Simulation summary

Sc$_3$YS$_6$(3 0 $\bar{1}$) surface in P2$_1$/m, no. 11
functional: r2SCAN+rVV10
surface ionisation energy: 6.44 eV

GaInBr$_4$(0 1 0) surface in P2/c, no. 13, outermost layer 2 Br, subsurface In, from the bulk band edges
functional: r2SCAN+rVV10
surface ionisation energy: 6.77 eV

Rb2SnTe5 in I4/mcm, (101) surface, ending in half a plane of RbTe over Te, from the bulk band edges
functional: DFT-HSE06
surface ionisation energy: 4.47 eV

PbLiRbO$_3$(1 0 $\bar{1}$) surface in P2$_1$/m, no. 11
functional: r2SCAN+rVV10
surface ionisation energy: 2.96 eV

Sb2SeTe2 in C2/m, sheet, 1 layer
functional: rev-vdW-DF2
surface ionisation energy: 5.35 eV

cubic antiperovskite AuK$_3$O(1 0 0) surface, outermost layer half a plane of KAu, subsurface K$_2$O, from the bulk band edges
functional: r2SCAN+rVV10
surface ionisation energy: 2.67 eV

AlInCu$_2$SeS$_3$(1 0 0) surface in P1, no. 1, outermost layer Cu, subsurface S and Cu, from the bulk band edges
functional: DFT-HSE06
surface ionisation energy: 5.95 eV

β-K2SO4-type Rb₂MoO₄(013) surface
functional: DFT-PBEsol
surface ionisation energy: 6.24 eV

Hf3SiO8 in I-42m, (001) surface, ending in 2 O over 2 Hf, from the bulk band edges
functional: DFT-r2SCAN
surface ionisation energy: 8.10 eV

BaCa$_2$C$_2$O$_6$F$_2$(1 1 1) surface in Cmcm, no. 63, outermost layer O, subsurface O and CaC, from the bulk band edges
functional: DFT-r2SCAN
surface ionisation energy: 6.27 eV

monoclinic C₂H₅AgN₂O₅ (0 1 0) in P2₁/c, top layer 2 O, then H, from the bulk band edges
functional: DFT-HSE06
surface ionisation energy: 6.93 eV

Bi$_{13}$O$_{20}$(1 0 0) surface in I23, no. 197, outermost layer 2 O, subsurface Bi$_2$O$_2$, from the bulk band edges
functional: DFT-r2SCAN
surface ionisation energy: 4.94 eV